1. MnMgSe2 (space group R-3m): DFT (r2SCAN) mean spins with what they induce (Mn) 5 μB
2. cobalt trifluoride (space group C2/c): r2SCAN+U mean spins with what they induce (Co) 4 μB
3. KLi3Mn4F12 (space group Im-3): r2SCAN+U mean spins with what they induce (Mn) 5 μB
4. PtPdNaO4 (space group Imma): DFT (r2SCAN) mean spins with what they induce (Pd) 1 μB
5. B2 CoTi (space group Pm-3m): DFT (r2SCAN) mean spins with what they induce (Co) 0.89 μB
6. TaVCo (space group Imma): DFT (r2SCAN) mean spins with what they induce (Co) 0.85 μB
7. Tc2VO8 (space group C2/m): DFT (r2SCAN) mean spins with what they induce (V) 2.43 μB
8. strontium nickel tungstate (space group C2/m): r2SCAN+U mean spins with what they induce (Ni) 2 μB
9. AlCr3 (space group Pm-3n): DFT (r2SCAN) (remark: The state that began with all its spins parallel has lost its moments, and lies 157 meV per spin above this order in r2SCAN, which is far less than parallel spins do in the model. So its spins don't follow the model, and none of these values can be relied on) mean spins with what they induce (Cr) 3.16 μB
10. RuPtO4 (space group I4_1md): DFT (r2SCAN) mean spins with what they induce (Ru) 1.62 μB
11. MnOSe (space group Pnma): r2SCAN+rVV10 mean spins with what they induce (Mn) 3 μB
12. PtCa2N2 (space group I4/mmm): DFT (r2SCAN) mean spins with what they induce (Pt) 1.49 μB
13. calcium copper selenite (space group C2/c): r2SCAN+U mean spins with what they induce (Cu) 1 μB
14. MnTiB2O6 (space group R-3): r2SCAN+U (remark: Some of its fitted couplings may be false, so none of these values can be relied on) mean spins with what they induce (Mn) 5 μB
15. TaCuBa2O6 (space group Fm-3m): DFT (r2SCAN) mean spins with what they induce (Cu) 1.71 μB
16. GaMoF6 (space group R-3): r2SCAN+U mean spins with what they induce (Mo) 3 μB
17. AlCo2Sc2 (space group Cmmm): DFT (r2SCAN) mean spins with what they induce (Co) 0.83 μB
18. NaVF4 (space group P21/c): r2SCAN+U mean spins with what they induce (V) 2 μB
19. CoRb4Si2O7 (space group P-1): r2SCAN+U mean spins with what they induce (Co) 3 μB
20. WMn2Sr3O9 (space group P-3m1): DFT (r2SCAN) mean spins with what they induce (Mn) 3.99 μB
21. Al3HfSc5 (space group P6_3/mcm): DFT (r2SCAN) mean spins with what they induce (Hf) 82.83 μB
22. RhSrBa2O6 (space group C2/m): DFT (r2SCAN) mean spins with what they induce (Rh) 2.9 μB
23. α-PbO2-type manganese(II) fluoride: r2SCAN+U mean spins with what they induce (Mn) 5 μB
24. MnSiN2 (space group Pna21): DFT (r2SCAN) mean spins with what they induce (Mn) 4.77 μB
25. NbCaF6 (space group C2): DFT (r2SCAN) mean spins with what they induce (Nb) 1 μB
26. Ca2Fe2O7 (space group Fd-3m): DFT (r2SCAN) mean spins with what they induce (Fe) 2.98 μB
27. BaLa2NiO5 (space group Immm): DFT (r2SCAN) mean spins with what they induce (Ni) 1.91 μB
28. RbVP2S7 (space group C2): r2SCAN+rVV10 mean spins with what they induce (V) 2 μB
29. RbK2CoO4 (space group I-42m): r2SCAN+U mean spins with what they induce (Co) 4 μB
30. Pd2NaK3F9 (space group P-3m1): DFT (r2SCAN) mean spins with what they induce (Pd) 1.5 μB
31. Ni2EuAs2 (space group I4/mmm): r2SCAN+U mean spins with what they induce (Eu) 7.02 μB
32. alpha-MnS (space group Fm-3m): DFT (r2SCAN) mean spins with what they induce (Mn) 4.81 μB